Simulation summary

| crystal | symmetry | functional | formation energy [eV per atom] |
|---|---|---|---|
| CoAlO₂ | No. 166 | r²SCAN | -2.19 |
| Pb₆Sb₂O₁₃ | No. 44 | r²SCAN | -1.35 |
| ScHfFeRu | No. 99 | r²SCAN | -0.37 |
| Hg₅MgS₄Te₂ | No. 156 | r²SCAN | -0.41 |
| La3CoGa5 | P-62m | r²SCAN | -0.56 |
| La₂CuBiS₅ | No. 46 | PBEsol | -1.41 |
| TiPt₃Zn₂ | No. 123 | r²SCAN | -0.78 |
| CrCoRuGe | F-43m | r²SCAN | -0.12 |